## BeGe2N4Zn in Pc, No. 7
DFT (r2SCAN) results
volume of the unit cell: 163.8 Å³
number of formula units Z: 2
volume per atom: 10.24 Å³

## Mg2S3Se2Zn3 in R3m, No. 160
PET-MAD-S 1.6 (machine-learned potential) results
volume of the unit cell (hexagonal axes): 661.9 Å³
number of formula units Z: 3
volume per atom: 22.06 Å³

## titanium aluminum arsenide (TiAlAs2) in Cmc21, No. 36
r2SCAN+rVV10 results
volume of the unit cell (Z = 4): 319.2 Å³

## Al5AsGaN5 in P1, No. 1
r2SCAN+D4+SOC results
volume of the unit cell (12 atoms): 144.7 Å³

## O3PdTe in C2/m, No. 12
vdW-DF3-opt1 results
volume of the unit cell (20 atoms): 268.2 Å³

## sodium silver protactinium bromide (Na2AgPaBr8) in P2/m, No. 10
r2SCAN+rVV10 results
volume of the unit cell (Z = 1): 382.6 Å³

## cadmium zinc selenide (Cd2Zn3Se5) in I-4m2, No. 119
Stillinger-Weber (force field) results
volume of the unit cell (20 atoms): 492.8 Å³

## intermetallic Sc4IrCoNi2 in R-3m, No. 166
DFT (r2SCAN) results
volume of the unit cell (hexagonal axes): 376.8 Å³
number of atoms in the cell: 24

## Rb2TiF6 in P-3m1
r2SCAN+rVV10 results
volume of the unit cell (9 atoms): 139.2 Å³
volume per atom: 15.47 Å³

## B4PN3 in P-43m
DFT (PBEsol) results
volume of the unit cell: 58.19 Å³
number of formula units Z: 1

## VF3 in P21/c
r2SCAN+U results
volume of the unit cell: 199.0 Å³
number of atoms in the cell: 16

## boron nitride in Fm-3m, No. 225
vdW-DF-cx results
volume of the unit cell (Z = 4): 43.02 Å³
volume per atom: 5.378 Å³